{"compound": "MnS2", "space_group": "Fd-3m", "method": "PBEsol", "magnetic moment per formula unit [μB]": 2.83}
{"compound": "Mo2SeTe3", "space_group": "R3m", "method": "r²SCAN+rVV10", "magnetic moment per formula unit [μB]": 0.00}